formula  symmetry  method  fraction of daylight transmitted by a 10-nm-thick film [%]  width of the hyperbolic region [eV]  average interband dielectric loss factor ε″ over the 800–2500 nm band
orthorhombic Ca$_{3}$Ga$_{2}$GeSi  Imm2  r2SCAN  27  0.62  8.9